Simulation summary

orthorhombic Bi2BrF5 (Immm)
functional: r2SCAN meta-GGA
2p orbital population per F atom (occupied states): 5.6
mean energy of the filled fluorine 2p states measured from the valence band edge: -3.30 eV

hexagonal Au3Mg6Ba2 (P-62m)
functional: r2SCAN meta-GGA
enthalpy of formation: -0.41 eV/atom